Computed values

Sr$_2$CoO$_4$ (I4/mmm) by r2SCAN+U -> conventional cell volume (14 atoms) 184.0 Å³, volume per atom 13.14 Å³
TlAuTe$_2$ (P4/mbm) by r2SCAN+rVV10 -> unit cell volume (Z = 2) 252.3 Å³, volume per atom 31.54 Å³
Mn5InAl4 (P4/mmm) by PBEsol -> unit cell volume (10 atoms) 134.3 Å³
TlCl$_2$Br (Cm) by r2SCAN+D3(BJ) -> unit cell volume (Z = 4) 478.6 Å³, volume per atom 29.92 Å³